DFT results

Crystal & Symmetry & Case & Functional & Remark & Formation energy with Fermi level at valence band top (charge 0) [eV] \\
\hline
ordered Sc$_{0.125}$Ga$_{0.875}$N & Cm, no. 8 & Ga-on-Sc antisite defect, growth conditions giving the lowest defect formation energy & r2SCAN with HSE06 band edges & Its formation energy is below zero at every Fermi level, so either the crystal takes up this defect in bulk, or a competing phase that would limit it isn't listed & -1.23 \\